Simulation summary

Ba₃CoO₅ (I4/mcm) was studied in r2SCAN, where its unit cell volume (Z = 4) equals 617.4 Å³. Within r2SCAN+rVV10, Ba₅SnS₆ (C2/m) is found to have a unit cell volume of 751.0 Å³, a number of formula units Z of 2 and a volume per atom of 31.29 Å³. Within rVV10, He (Fm-3m) (remark: doubtful: two programs disagree under rVV10) is found to have a cell volume V (4 atoms) of 67.61 Å³. KAuC₂N₂ (R-3m) was studied in r2SCAN (remark: doubtful: two programs disagree under PBEsol), where its unit cell volume (hexagonal axes, 18 atoms) equals 404.7 Å³. Fe₂As₂O₇ (C2/m) was studied in r2SCAN (remark: doubtful: it relaxed to a cell whose proportions differ from the given one's by over 8%), where its cell volume V equals 266.2 Å³, its number of atoms in the cell equals 22 and its volume per atom equals 12.10 Å³. ordered In₀.₅Ga₀.₅Sb (P3m1) was studied in LDA, where its unit cell volume (4 atoms) equals 124.2 Å³. Within PBEsol, Sr₂HfRuO₆ (I4/m) is found to have a unit cell volume (20 atoms) of 254.7 Å³. Ba₂CaAu₃Bi₄ (P-4m2) was studied in r2SCAN+rVV10, where its unit cell volume (10 atoms) equals 301.4 Å³. Ru₂Ni₂GeSi (P4mm) was studied in PET-OMat-S (machine-learned potential), where its conventional cell volume equals 77.13 Å³, its number of atoms in the cell equals 6 and its volume per atom equals 12.86 Å³. Within r2SCAN+U+rVV10, BiCrO₃ (Pnma) is found to have a cell volume (Z = 4) of 231.0 Å³. tetragonal SrTiO3 (I4/mcm) was studied in RPBE (remark: doubtful), where its conventional cell volume (Z = 4) equals 250.5 Å³ and its volume per atom equals 12.52 Å³. Within PET-OMAD-S (machine-learned potential), Y₂S₂Se (Immm) is found to have a unit cell volume of 266.5 Å³ and a number of formula units Z of 2. Na₃BO₃ (Pnma) was studied in r2SCAN, where its unit cell volume (Z = 4) equals 330.1 Å³. Zr₃TaN (Pm-3m) was studied in PBEsol, where its conventional cell volume equals 88.11 Å³ and its number of atoms in the cell equals 5. Within r2SCAN+rVV10, AgCd4P11 (F-43m) is found to have a cell volume V of 1405 Å³ and a number of formula units Z of 4. Within r2SCAN+rVV10, C₅H₁₁Cl₂O₃V (P-1) is found to have a unit-cell volume of 429.4 Å³ and a number of atoms in the cell of 44.